SbTe2 (space group C2/m, No. 12), temperature: 900, bands: hse06, carriers: electrons, doping: 19 by AMSET without the carriers' screening of phonons (r²SCAN's bands fitted to HSE06's, with spin-orbit coupling) → share of polar phonons in the pure crystal's scattering of electrons at 900 K 89 %, rate at which polar phonons scatter electrons in the pure crystal at 900 K 119.3 per ps, Seebeck coefficient with 10¹⁹ electrons per cm³ at 900 K by AMSET -313 μV/K